DFT results

According to LAK, YNi2Ge2 [I4/mmm] has a unit-cell volume of 165.2 Å³ and a number of atoms in the cell of 10. According to r²SCAN, ReSi18N30H11 [P1] has a unit-cell volume (60 atoms) of 612.0 Å³. According to vdW-DF3-opt2, NbTe5 [Cmcm] has a unit-cell volume of 737.3 Å³, a number of atoms in the cell of 24 and a volume per atom of 30.72 Å³. At the r²SCAN level, Ga2AlP3 [C222] shows a unit-cell volume of 488.7 Å³, a number of formula units Z of 4 and a volume per atom of 20.36 Å³. At the optB86b-vdW level, spinel trizirconium tetranitride shows a unit-cell volume (Z = 8) of 761.3 Å³. According to MACE-MPA-0 (machine-learned potential), BaEuTi2O5 [I4mm] has a unit-cell volume of 508.1 Å³ and a number of formula units Z of 4. At the r²SCAN level, LaLu3O6 [R3] shows a unit-cell volume (hexagonal axes) of 431.4 Å³, a number of atoms in the cell of 30 and a volume per atom of 14.38 Å³. According to r²SCAN, palmierite-type potassium strontium sulfate has a unit-cell volume (hexagonal axes) of 537.0 Å³, a number of atoms in the cell of 39 and a volume per atom of 13.77 Å³. According to PET-OMat-S (machine-learned potential), Ti5Sb [Cmmm] has a unit-cell volume of 214.1 Å³, a number of atoms in the cell of 12 and a volume per atom of 17.84 Å³. At the MACE-MPA-0 (machine-learned potential) level, MgAl2HfO6 [R3] shows a unit-cell volume (hexagonal axes) of 299.8 Å³ and a number of formula units Z of 3. At the PET-OMat-S (machine-learned potential) level, Cr2Te3 (dichromium tritelluride) [P-31c] shows a unit-cell volume (Z = 4) of 506.8 Å³. According to GFN1-xTB (tight binding), GaAlP2 [P3m1] has a unit-cell volume of 87.72 Å³ and a number of formula units Z of 1. According to PBE, LaOs3Sn2 [P6/mmm] has a unit-cell volume (Z = 1) of 121.9 Å³. According to PET-OMat-S (machine-learned potential), MgSnN2 (magnesium tin nitride) [P3m1] has a unit-cell volume (Z = 1) of 57.82 Å³ and a volume per atom of 14.46 Å³. According to r²SCAN, Ir5Al4Si [R-3m] has a unit-cell volume (hexagonal axes, Z = 3) of 401.4 Å³ and a volume per atom of 13.38 Å³. At the r²SCAN+rVV10 level, RbInTe [P63mc] shows a unit-cell volume of 241.7 Å³ and a number of atoms in the cell of 6. According to MACE-MPA-0+D3(BJ) (machine-learned potential), KO (dipotassium peroxide) [Cmce] has a unit-cell volume (16 atoms) of 306.5 Å³. At the r²SCAN level, AuB [I4/mmm] shows a unit-cell volume of 115.3 Å³ and a number of formula units Z of 4. At the r²SCAN level, NaIO3 [Pnma] shows a unit-cell volume of 295.6 Å³ and a number of formula units Z of 4. According to r²SCAN+rVV10, ZnGa2GeN4 [Pmn21] has a unit-cell volume of 181.3 Å³, a number of formula units Z of 2 and a volume per atom of 11.33 Å³. According to r²SCAN, SrAgCu2 [R-3m] has a unit-cell volume (hexagonal axes, 12 atoms) of 260.7 Å³. According to r²SCAN, NaAg3O2 [Ibam] has a unit-cell volume (Z = 4) of 380.4 Å³. According to r²SCAN, Ca3Sc2Ge3O12 (calcium scandium germanate) [Ia-3d] has a unit-cell volume of 1958 Å³, a number of formula units Z of 8 and a volume per atom of 12.24 Å³. According to r²SCAN+rVV10, Cs4HfS4 [I-42m] has a unit-cell volume of 680.0 Å³ and a number of formula units Z of 2. According to PBE, zinc-blende SiGe [F-43m] has a unit-cell volume of 176.8 Å³, a number of formula units Z of 4 and a volume per atom of 22.10 Å³. According to LDA, Zn3CSe [Pmmm] has a unit-cell volume (Z = 1) of 76.09 Å³. According to HSE06, BiVO4 (bismuth vanadium tetraoxide) [C2] has a unit-cell volume of 199.1 Å³ and a number of formula units Z of 2. At the r²SCAN+SOC level, VMo3Cu4Al4 [I4mm] shows a unit-cell volume (24 atoms) of 332.8 Å³. According to PET-OMat-S+D3(BJ) (machine-learned potential), Cs2S (dicesium sulfide) [P42/mnm] has a unit-cell volume of 321.8 Å³ and a number of atoms in the cell of 6. According to rVV10, Y2H2Se3S [Pm] has a unit-cell volume of 190.6 Å³, a number of atoms in the cell of 8 and a volume per atom of 23.83 Å³. At the r²SCAN level, RbLiBeF4 [F-43m] shows a unit-cell volume of 453.6 Å³ and a number of atoms in the cell of 28. At the r²SCAN level, stannite Cu2ZnSiTe4 shows a unit-cell volume (16 atoms) of 425.1 Å³.